Computed values

formula & symmetry & theory & real part of the dielectric constant at a wavelength of 633 nm & Im(ε) at 633 nm \\
\hline
SnPt$_{2}$Mg$_{3}$ & Pmc2$_{1}$, #26 & r2SCAN & -17 & 16 \\
YPt2Zn4 & P42/mnm & r2SCAN & -9.7 & 18 \\
ZnBaAs$_{2}$ & I4/mmm, #139 & r2SCAN+rVV10 & 5.2 & 2.3 \\
InGe$_{2}$SbTe$_{5}$ & P3m1, #156 & r2SCAN+rVV10 & 15 & 32 \\
NiZr$_{5}$As$_{3}$ & P6$_{3}$/mcm, #193 & r2SCAN & 2.8 & 20 \\
Ni$_{3}$W$_{3}$C & Fd-3m, #227 & r2SCAN & -7.3 & 31 \\
Fe$_{3}$ScGe$_{2}$ & P6/mmm, #191 & r2SCAN & -0.84 & 24 \\
RuPd4Al5 & P4/mmm & r2SCAN & -8.2 & 8.2 \\
Al$_{3}$Ni$_{2}$La$_{2}$ & C2/m, #12 & r2SCAN & -0.09 & 19 \\
Ni$_{9}$Hf$_{2}$As & P4/mmm, #123 & r2SCAN & -0.85 & 30 \\
In$_{3}$AgSr & Cmcm, #63 & r2SCAN & -4.9 & 17 \\
InYCa & P6$_{3}$/mmc, #194 & r2SCAN & -8.2 & 19 \\
BiAu$_{2}$Cu$_{2}$ & P4/mbm, #127 & r2SCAN & -10 & 24 \\
Ir$_{2}$Rh$_{7}$La$_{3}$ & R-3m, #166 & r2SCAN & -9.3 & 28 \\
Pb$_{2}$AsI & R-3m, #166 & r2SCAN+rVV10 & 26 & 16 \\
Pt$_{7}$TiGe$_{2}$ & I4/mmm, #139 & r2SCAN & 0.22 & 32 \\